compound	symmetry	method	result
orthorhombic strontium cadmium phosphide Sr₂CdP₂	Cmc2₁, orthorhombic	r2SCAN	unit cell volume (20 atoms) 542.1 Å³
Hf2Zr2P3O	Cmmm	PBEsol	conventional cell volume 258.8 Å³; number of formula units Z 2
tetragonal cobalt nickel beryllium silicide CoNiBeSi	P4₂/mmc, tetragonal	r2SCAN	unit cell volume 77.44 Å³; number of formula units Z 2
orthorhombic Ra-Pt-Ag compound Ra₂Pt₂Ag	Immm, orthorhombic	r2SCAN	volume of the unit cell 278.8 Å³; number of formula units Z 2
ScSbSe3	P21/m	r2SCAN+D3(BJ)	unit-cell volume 262.0 Å³; number of atoms in the cell 10
LaLi2In	Fm-3m	PET-OMat-S (machine-learned potential)	unit cell volume 361.2 Å³; number of formula units Z 4
orthorhombic tungsten titanium silicide WTi₃Si₄	Pmm2, orthorhombic	PBE	volume of the conventional unit cell (8 atoms) 119.3 Å³
triclinic CsSbAsF₇	P1̄, triclinic	r2SCAN	unit-cell volume 371.0 Å³; number of formula units Z 2
triclinic V₉Sr₆O₂S₂₂	P1̄, triclinic	r2SCAN	unit-cell volume 1608 Å³; number of atoms in the cell 78
tetragonal CeC₂	-	rVV10	conventional cell volume 92.64 Å³; number of atoms in the cell 6
CsCl-type RuSi	-	r2SCAN	volume of the conventional unit cell 24.82 Å³; number of formula units Z 1
monoclinic lutetium yttrium copper oxide LuY₂CuO₆	P2/c, monoclinic	r2SCAN	volume of the unit cell (20 atoms) 253.6 Å³; volume per atom 12.68 Å³